r²SCAN predicts that NaBaBO3 (C2/m, monoclinic) has a quadrupole coupling size (B) of 2.58 MHz and a highest NQR line (B) of 1.29 MHz.
r²SCAN predicts that LaZrAsO (P4/nmm, tetragonal) has a quadrupole coupling size (Zr) of 30.3 MHz, a highest NQR line (Zr) of 9.10 MHz, a field gradient Vzz (As) of 3.23 ×10²¹ V/m², a field gradient's asymmetry (As) of 0.00, a quadrupole coupling size (As) of 24.3 MHz and a highest NQR line (As) of 12.1 MHz.
r²SCAN+rVV10 gives C10H22Cl2CuN2O8S2 (P-1) a quadrupole coupling size (Cu) of 16.7 MHz, a highest NQR line (Cu) of 8.37 MHz, a field gradient Vzz (S) of -17.6 ×10²¹ V/m², a field gradient's asymmetry (S) of 0.83, a quadrupole coupling size (S) of 29.6 MHz and a highest NQR line (S) of 16.4 MHz.
r²SCAN+rVV10 gives Ba3GaSb (C2/m, monoclinic) a quadrupole coupling size (Sb) of 51.2 MHz and a highest NQR line (Sb) of 15.2 MHz.
r²SCAN predicts that BaGeSi (P213) has a quadrupole coupling size (Ge) of 52.6 MHz, a highest NQR line (Ge) of 8.77 MHz, a field gradient Vzz (Si) of -5.22 ×10²¹ V/m² and a field gradient's asymmetry (Si) of 0.00.
r²SCAN gives Sc3Sb2S (P-3m1) a quadrupole coupling size (S) of 4.24 MHz and a highest NQR line (S) of 2.12 MHz.
r²SCAN predicts that Ca3Cu6Al2 (Im-3m) has a quadrupole coupling size (Cu) of 27.8 MHz, a highest NQR line (Cu) of 13.9 MHz, a field gradient Vzz (Al) of 2.70 ×10²¹ V/m², a field gradient's asymmetry (Al) of 0.00, a quadrupole coupling size (Al) of 9.58 MHz and a highest NQR line (Al) of 2.87 MHz.
r²SCAN predicts that eta-Mo3Fe3N (Fd-3m, cubic) has a quadrupole coupling size (N) of 0.070 MHz and a highest NQR line (N) of 0.053 MHz.
r²SCAN+rVV10 predicts that Cs2NbSe2S (C2/m, monoclinic) has a quadrupole coupling size (S) of 3.51 MHz and a highest NQR line (S) of 1.78 MHz.
r²SCAN predicts that SrNi2Si2N (I4/mmm) has a quadrupole coupling size (Ni) of 11.4 MHz, a highest NQR line (Ni) of 5.68 MHz, a field gradient Vzz (Si) of -0.87 ×10²¹ V/m², a field gradient's asymmetry (Si) of 0.00, a field gradient Vzz (N) of 0.89 ×10²¹ V/m² and a field gradient's asymmetry (N) of 0.00.
r²SCAN predicts that CrN (P6_3/mmc, hexagonal) has a quadrupole coupling size (N) of 0.330 MHz and a highest NQR line (N) of 0.271 MHz.
r²SCAN gives Sc6SbAs2Se3 (C2/m) a quadrupole coupling size (As) of 3.69 MHz and a highest NQR line (As) of 1.97 MHz.
r²SCAN predicts that Y8Zn2S (C2/m, monoclinic) has a quadrupole coupling size (S) of 1.07 MHz and a highest NQR line (S) of 0.544 MHz.
r²SCAN predicts that KCuF6 (R-3m, rhombohedral) has a quadrupole coupling size (Cu) of 0.781 MHz, a highest NQR line (Cu) of 0.391 MHz, a field gradient Vzz (F) of 30.9 ×10²¹ V/m² and a field gradient's asymmetry (F) of 0.03.
r²SCAN predicts that Sc3Au4Zn2In2 (P-3m1) has a quadrupole coupling size (In) of 21.8 MHz and a highest NQR line (In) of 3.63 MHz.
r²SCAN gives ordered CaPt2In0.5Al1.5 (P-4m2, tetragonal) a quadrupole coupling size (In) of 7.27 MHz and a highest NQR line (In) of 1.21 MHz.